Compound & Space group & System & Theory & Remark & Result \\
\hline
Sc3Co2Pt & P4/mmm & - & r2SCAN meta-GGA & - & magnetisation 0.11 T; spin polarisation at Fermi level 53 % \\
ZrNiIr2 & P4/mmm & - & r2SCAN meta-GGA & - & electrons per atom (filled shells, Zr 4d) 3.1; band centre from the Fermi level (filled shells, Zr 4d) -3.35 eV; electrons per atom (filled shells, Ni 3d) 8.8; band centre from the Fermi level (filled shells, Ni 3d) -1.96 eV; electrons per atom (filled shells, Ir 5d) 8.0; band centre from the Fermi level (filled shells, Ir 5d) -3.11 eV \\
Bi10O12(SeO4)3 & C2 & - & r2SCAN meta-GGA & - & energy of formation -1.18 eV per atom \\
SrRhSi2 & P21/m & (10-1) slab, terminated by Sr over Rh & r2SCAN meta-GGA & - & tensile surface stress averaged over directions 1.0 N/m \\
TiSn2O4 & P42/mbc & conduction electrons & r2SCAN + spin-orbit coupling & The undoped crystal's own electrons and holes change the coefficient by 10 μV/K or more up to 10¹⁸ per cm³ at 900 K, and the second set's often at heavier doping and lower temperature too. Those values hang on the gap, and on giving electrons and holes the same relaxation time. r2SCAN usually makes a gap too narrow & Seebeck coefficient at 900 K (doping 1e+18 per cm³) -605 μV/K; Seebeck coefficient at 900 K (doping 1e+19 per cm³) -561 μV/K; Seebeck coefficient at 900 K (doping 1e+20 per cm³) -366 μV/K; Seebeck coefficient at 900 K (doping 1e+21 per cm³) -175 μV/K \\
orthopyroxene-type CoSiO3 & - & - & HSE06 hybrid DFT & - & calculated least direct gap 4.28 eV \\
K2InBiI4Br2 & P1 & - & PET-OMat-S (machine-learned potential) & - & shear modulus (Hill average) 3.76 GPa; Young's modulus (Hill average) 10.10 GPa; highest zone-centre vibration of the computed cell 127.2 cm⁻¹; energy of mixing from K2InBiBr6 and K2InBiI6 in the R3 structure 4.363 meV/atom; Poisson's ratio (Hill average) 0.342; longitudinal speed of sound in a polycrystal 2.018 km/s \\
Gd3InO6 & R-3 & - & r2SCAN+rVV10, with HSE06's ε∞ & - & highest vibration at Γ, with the longitudinal shift 615 cm⁻¹; total width of the hyperbolic ranges 120 cm⁻¹ \\